Computed values

## Hf2ZrGa3 [Cmmm]
HISS results
cell volume (Z = 2): 219.0 Å³

## Mg8Hg7CdSi16As32 [I-4]
r2SCANh results
unit cell volume: 3009 Å³
number of formula units Z: 2

## MgHgGe2P4 [I-4]
AM05 results
cell volume: 356.5 Å³
number of formula units Z: 2
volume per atom: 22.28 Å³

## Sc2Ni2Si [Immm]
r2SCAN results
unit cell volume (Z = 2): 152.7 Å³

## RbLiWO4 [P63]
PBEsol results
conventional cell volume: 254.5 Å³
number of atoms in the cell: 14

## CdRuPAs [R3m]
PET-OMAD-S (machine-learned potential) results
unit cell volume (hexagonal axes, Z = 3): 252.4 Å³

## cubic pyrochlore Bi2Ti2O7
r2SCAN results
unit cell volume: 1100 Å³
number of formula units Z: 8
volume per atom: 12.50 Å³

## TiTaO4 [P21]
SCAN results
volume of the unit cell: 124.1 Å³
number of atoms in the cell: 12
volume per atom: 10.34 Å³

## Fe4Ni7Pt [P-1]
r2SCAN results
conventional cell volume (Z = 1): 137.8 Å³
volume per atom: 11.48 Å³

## Ti4GaAlN2 [P-6m2]
r2SCAN+SOC results
conventional cell volume: 103.8 Å³
number of formula units Z: 1

## Cs8Hg7MnH8F48 [Cm]
r2SCAN results
volume of the unit cell: 2346 Å³
number of atoms in the cell: 144

## Ba2Tb2Mn4O11 [Ibam]
r2SCAN+U results
unit cell volume (76 atoms): 946.2 Å³
volume per atom: 12.45 Å³

## Cu5Ge [R32]
HSEsol results
unit-cell volume (hexagonal axes, 18 atoms): 214.8 Å³

## PdAl [P213]
PBEsol results
cell volume (Z = 4): 114.1 Å³
volume per atom: 14.26 Å³

## NdInO3 [Pnma]
HSE06 results
unit cell volume: 272.4 Å³
number of formula units Z: 4

## AuGaAl [F-43m]
PBEsol results
unit cell volume: 218.3 Å³
number of formula units Z: 4

## CsCl-type LiAg
LDA results
cell volume: 28.25 Å³
number of atoms in the cell: 2

## Be2GaBS5 [P1]
r2SCAN results
unit cell volume: 146.4 Å³
number of formula units Z: 1

## TiSHCl [R3m]
rev-vdW-DF2 results
conventional cell volume (hexagonal axes, 12 atoms): 174.4 Å³

## Sc2(CN2)3 [C2/m]
r2SCAN+rVV10 results
unit cell volume (Z = 2): 293.0 Å³

## Mg2ZnTe3 [Cc]
r2SCAN+rVV10 results
volume of the unit cell: 758.6 Å³
number of formula units Z: 4

## Cs2HOCl [P21/m]
PBEsol results
cell volume: 273.7 Å³
number of formula units Z: 2

## B19 VPt [Pmma]
LAK results
unit cell volume (4 atoms): 57.80 Å³
volume per atom: 14.45 Å³

## GaPO4 [I-4]
LDA results
cell volume (Z = 2): 170.8 Å³

## ZnSiSbAs [I212121]
r2SCAN results
cell volume V (16 atoms): 390.8 Å³
volume per atom: 24.42 Å³

## Ta9C8O2 [R-3m]
r2SCAN+rVV10 results
unit cell volume (hexagonal axes, 57 atoms): 640.7 Å³

## Ca5Rh2Bi [I4/mcm]
r2SCAN results
cell volume: 882.9 Å³
number of formula units Z: 4

## MgZnHgO3 [P2/m]
r2SCAN results
unit-cell volume: 142.9 Å³
number of formula units Z: 2

## NaAu(IO3)4 [P1]
r2SCAN results
cell volume V: 282.8 Å³
number of atoms in the cell: 18
volume per atom: 15.71 Å³

## Pt5Ag3 [R-3m]
r2SCAN results
cell volume (hexagonal axes): 379.3 Å³
number of atoms in the cell: 24

## CaBO2(OH) [P21]
r2SCAN results
cell volume V: 128.5 Å³
number of atoms in the cell: 12
volume per atom: 10.71 Å³

## TiWAl6 [P4/mmm]
PBEsol results
unit cell volume: 120.7 Å³
number of atoms in the cell: 8